Cu₂Fe (P2₁/m)
functional: DFT (PBEsol)
remark: not the ground state
Cu-site bond length averaged over the 12 nearest neighbours: 2.525 Å